At the MACE-MPA-0 (machine-learned potential) level, N6Nb5Ta (space group P-6m2) shows an incompressibility of 348 GPa.
At the DFT (r2SCAN) level, Ga2Mg4Nd (space group P4_2/mnm) shows an incompressibility of 53 GPa.
According to DFT (r2SCAN), Ag4F4S (space group C2/m) has an incompressibility of 62 GPa.
According to DFT (LDA), YAlO3 (space group Pnma) has an incompressibility of 217 GPa. When YAlO3 (Pnma) is measured, the bulk modulus is 192 GPa (GdFeO3-type perovskite, isothermal, from high-pressure compression).